{"compound": "IrRu5Zr6", "space_group": "Immm", "method": "DFT (r2SCAN)", "ρλ figure of merit along the worst transport axis [×10⁻¹⁶ Ω m²]": 17.8}